Calculated properties

| Crystal | Space group | Functional | ħω_p [eV] | √⟨v_F²⟩ [×10⁵ m/s] | Product of electrical resistivity ρ and carrier mean free path λ [×10⁻¹⁶ Ω m²] | ωp,min [eV] | Maximum plasma frequency [eV] | Product of resistivity and electron mean free path along the most favourable axis [×10⁻¹⁶ Ω m²] |
|---|---|---|---|---|---|---|---|---|
| Ba3In4Al2 | C2/m | r2SCAN | 2.86 | 4.44 | 29.9 | 1.62 | 3.40 | 21.3 |